First-principles data

r²SCAN+rVV10 predicts that IrRh3 [Pm-3m] has a unit cell volume (Z = 1) of 54.81 Å³.

r²SCAN gives InNb3O6 [Immm] a volume of the conventional unit cell (40 atoms) of 503.6 Å³ and a volume per atom of 12.59 Å³.

MACE-MPA-0 (machine-learned potential) gives Hg2Zn3S3Te2 [R3m] a volume of the conventional unit cell (hexagonal axes) of 794.2 Å³, a number of formula units Z of 3 and a volume per atom of 26.47 Å³.

GGA-PBE gives RbBa2P5O15 [Pc] a cell volume V of 728.6 Å³, a number of atoms in the cell of 46 and a volume per atom of 15.84 Å³.

r²SCAN+U gives LaCr(AsO4)2 [P-3m1] a cell volume of 167.2 Å³ and a number of atoms in the cell of 12.

HSE06+D3 predicts that C4H10N4O2 [P21/c] has a unit cell volume of 318.3 Å³ and a number of atoms in the cell of 40.

r²SCAN gives TiRh3In2 [P4/mmm] a unit cell volume (Z = 1) of 95.70 Å³.

SevenNet-0 (machine-learned potential) predicts that Li4H8O4BrCl3 [Pm] has a volume of the unit cell of 238.3 Å³ and a number of formula units Z of 1.

r²SCAN predicts that AcRhSi [P4/nmm] has a conventional cell volume of 149.8 Å³ and a number of atoms in the cell of 6.

GGA-PBEsol predicts that TaNbC2 [P-3m1] has a conventional cell volume of 46.27 Å³, a number of formula units Z of 1 and a volume per atom of 11.57 Å³.

r²SCAN gives K2Au2SnS4 [C222] a volume of the unit cell (18 atoms) of 490.7 Å³ and a volume per atom of 27.26 Å³.

HSE predicts that Sr4Se3 [R-3m] has a unit cell volume (hexagonal axes, 21 atoms) of 730.7 Å³.

GGA-PBEsol predicts that CaAg6Si2 [P4/mmm] has a cell volume V of 159.9 Å³ and a number of formula units Z of 1.

vdW-DF3-opt2 gives Ba2NiH4 [I4/mmm] a cell volume of 233.3 Å³ and a number of atoms in the cell of 14.

BEEF-vdW predicts that Hf2TiTe6 [P-3m1] has a volume of the unit cell (9 atoms) of 278.7 Å³ and a volume per atom of 30.96 Å³.

r²SCAN+rVV10 gives Bi4As3S [Pm] a cell volume of 215.7 Å³ and a number of formula units Z of 1.

GGA-PBEsol gives GaAsO4 [Cmmm] a unit-cell volume of 115.7 Å³, a number of formula units Z of 2 and a volume per atom of 9.640 Å³.

GGA-PBEsol predicts that Fe2CoPt2 [I4mm] has a unit cell volume (10 atoms) of 127.2 Å³.

r²SCAN predicts that YPt3Be2 [P6/mmm] has a volume of the conventional unit cell (Z = 1) of 89.28 Å³.

GGA-PBE predicts that AuPdZn2 [Fm-3m] has a unit cell volume (Z = 4) of 244.0 Å³.

r²SCAN predicts that TiN has a unit-cell volume of 76.25 Å³ and a number of atoms in the cell of 8.

HSEsol gives Ba7CdAs16S32 [P1] a cell volume V of 1453 Å³ and a number of atoms in the cell of 56.

MACE-MPA-0 (machine-learned potential) predicts that Na6O2S [P-31m] has a conventional cell volume of 185.4 Å³ and a number of atoms in the cell of 9.

r²SCAN predicts that La2Pd4InAl [P-3m1] has a volume of the unit cell (8 atoms) of 171.7 Å³ and a volume per atom of 21.47 Å³.